| Formula | Space group | Functional | Remark | Result |
|---|---|---|---|---|
| SrMgCoIn4 | P4/mmm, #123 | DFT-r2SCAN | - | unit cell volume 168.4 Å³; number of atoms in the cell 7 |
| La2Cr2C3 | C2/m | DFT-r2SCAN | - | unit cell volume 207.0 Å³; number of formula units Z 2; volume per atom 14.79 Å³ |
| WV3O8 | C2/m, #12 | MACE-MPA-0 (machine-learned potential) | - | unit cell volume (Z = 2) 266.3 Å³; volume per atom 11.09 Å³ |
| RbInGe | P63/mmc | r2SCAN+rVV10 | - | unit cell volume 204.0 Å³; number of formula units Z 2 |
| K2CeI6 | R-3, #148 | r2SCAN+rVV10 | - | unit cell volume (hexagonal axes, Z = 3) 1183 Å³; volume per atom 43.80 Å³ |
| copper | Fm-3m, #225 | ADP (force field) | - | unit cell volume 47.24 Å³; number of atoms in the cell 4 |
| yttrium scandate | P3m1, #156 | SevenNet-0 (machine-learned potential) | - | unit cell volume 63.48 Å³; number of formula units Z 1 |
| Sb3Ga3P2As4 | P3m1, #156 | DFT-r2SCAN | doubtful: it relaxed to a cell whose proportions differ from the given one's by over 8% | unit cell volume 340.0 Å³; number of formula units Z 1 |
| Pr2PtZn | Fm-3m, #225 | DFT-r2SCAN | - | unit cell volume 392.5 Å³; number of formula units Z 4 |
| ZnTaNbO6 | P4_2nm, #102 | DFT-HSE06 | - | unit cell volume (Z = 2) 206.3 Å³ |
| NaCsGeH6 | F-43m, #216 | DFT-PBEsol | - | unit cell volume (Z = 4) 548.5 Å³ |
| NaNCO | R3m, #160 | SevenNet-0 (machine-learned potential) | - | unit cell volume (hexagonal axes) 176.8 Å³; number of atoms in the cell 12 |
| Na2PbGeTeSe3 | Cm, #8 | DFT-PBEsol | - | unit cell volume (16 atoms) 415.4 Å³; volume per atom 25.97 Å³ |
| Cu3CdSbS5 | Pnma, #62 | r2SCAN+rVV10 | - | unit cell volume (Z = 4) 796.4 Å³ |
| CuBe2CoO4 | R3m | r2SCAN+U | - | unit cell volume (hexagonal axes) 199.2 Å³; number of formula units Z 3 |
| BaCr2H4O | I4mm, #107 | DFT-r2SCAN | - | unit cell volume (Z = 2) 214.6 Å³ |